formula  space group  theory  result
ZrRhAs  Pnma  MACE-MPA-0 (machine-learned potential)  cell volume (Z = 4) 201.3 Å³
triclinic CaEr4Sn4Te11  No. 2  r2SCAN  unit cell volume 682.0 Å³; number of atoms in the cell 20
tetragonal NiPtScZn  No. 119  MACE-MPA-0 (machine-learned potential)  unit cell volume 120.4 Å³; number of atoms in the cell 8
monoclinic AsB2N  No. 12  GFN1-xTB (tight binding)  cell volume 162.8 Å³; number of formula units Z 4; volume per atom 10.17 Å³